hybrid DFT (HSE06) run on orthorhombic NaBaCuO₃ [#63] finished: calculated direct band gap = 1.76 eV
hybrid DFT (HSE06) run on trigonal NaLiMnTe₂ [#156] finished: calculated direct band gap = 2.68 eV